Calculated properties

Ag2CdSiTe3Se (Cm) was studied in HSE06 with spin–orbit coupling, where its intrinsic thermopower along the most conductive direction at 600 K equals -264 μV/K, its intrinsic thermopower along the most conductive direction at 900 K equals -199 μV/K, its undoped Seebeck coefficient along the second-best conducting direction at 600 K equals -734 μV/K, its undoped Seebeck coefficient along the second-best conducting direction at 900 K equals -498 μV/K, its undoped Seebeck coefficient along the third-best conducting direction at 600 K equals -615 μV/K and its undoped Seebeck coefficient along the third-best conducting direction at 900 K equals -427 μV/K. MgSe7Y4 (Cm, No. 8) was studied in HSE06 with spin–orbit coupling, where its S_undoped(600 K) equals -35 μV/K and its S_undoped(900 K) equals -55 μV/K. Within r2SCAN with spin–orbit coupling, half-Heusler RhSbTi (remark: The undoped crystal's own electrons and holes change the coefficient by 10 μV/K or more up to 10¹⁹ per cm³ at 900 K, and the second set's often at heavier doping and lower temperature too. Those values hang on the gap, and on giving electrons and holes the same relaxation time) is found to have a S_undoped(600 K) of -88 μV/K and a S_undoped(900 K) of 57 μV/K. BiSiTe3 (R-3) was studied in HSE06 with spin–orbit coupling, where its S_undoped(300 K) equals -326 μV/K, its S_undoped(600 K) equals -176 μV/K and its S_undoped(900 K) equals -92 μV/K. Within r2SCAN with spin–orbit coupling, BiO4Y (C2/c, No. 15) (remark: The undoped crystal's own electrons and holes change the coefficient by 10 μV/K or more up to 10¹⁸ per cm³ at 900 K, and the second set's often at heavier doping and lower temperature too. Those values hang on the gap, and on giving electrons and holes the same relaxation time. r2SCAN usually makes a gap too narrow. HSE06 gives these bands a gap of 2.27 eV) is found to have an intrinsic thermopower along the most conductive direction at 900 K of -629 μV/K, an undoped Seebeck coefficient along the second-best conducting direction at 900 K of -589 μV/K and an undoped Seebeck coefficient along the third-best conducting direction at 900 K of -598 μV/K. Within r2SCAN with spin–orbit coupling, BaGaGeNSr (P2_1/m, No. 11) (remark: The undoped crystal's own electrons and holes change the coefficient by 10 μV/K or more up to 10¹⁹ per cm³ at 300 K, up to 10²⁰ at 600 K and up to 10²⁰ at 900 K, and the second set's often at heavier doping and lower temperature too. Those values hang on the gap, and on giving electrons and holes the same relaxation time. r2SCAN usually makes a gap too narrow. HSE06 gives these bands a gap of 0.37 eV) is found to have a S_undoped(300 K) of 123 μV/K, a S_undoped(600 K) of 89 μV/K and a S_undoped(900 K) of 72 μV/K. Within HSE06 with spin–orbit coupling, GeN2Sr2 (Cmce, No. 64) is found to have a S_undoped(300 K) of -11 μV/K, a S_undoped(600 K) of -13 μV/K and a S_undoped(900 K) of -14 μV/K. CuScSeS (C2/m) was studied in HSE06 with spin–orbit coupling, where its intrinsic thermopower along the most conductive direction at 900 K equals 326 μV/K, its undoped Seebeck coefficient along the second-best conducting direction at 900 K equals -127 μV/K and its undoped Seebeck coefficient along the third-best conducting direction at 900 K equals 635 μV/K. Within r2SCAN+U with spin–orbit coupling, BaNiO2 (Cmcm) is found to have a S_undoped(900 K) of 97 μV/K. CsS4Sb2 (P-1, No. 2) was studied in HSE06 with spin–orbit coupling, where its S_undoped(900 K) equals -424 μV/K. Ga2STe3Zn (P1, No. 1) was studied in r2SCAN with spin–orbit coupling, where its intrinsic thermopower along the most conductive direction at 900 K equals -278 μV/K, its undoped Seebeck coefficient along the second-best conducting direction at 900 K equals -325 μV/K and its undoped Seebeck coefficient along the third-best conducting direction at 900 K equals -538 μV/K. CdHg2S3 (Cc, No. 9) was studied in r2SCAN with spin–orbit coupling (remark: The undoped crystal's own electrons and holes change the coefficient by 10 μV/K or more up to 10¹⁹ per cm³ at 600 K and up to 10¹⁹ at 900 K, and the second set's often at heavier doping and lower temperature too. Those values, of which some even have their sign reversed, hang on the gap, and on giving electrons and holes the same relaxation time. r2SCAN usually makes a gap too narrow. HSE06 gives these bands a gap of 0.94 eV), where its S_undoped(300 K) equals -459 μV/K, its S_undoped(600 K) equals -206 μV/K and its S_undoped(900 K) equals -132 μV/K.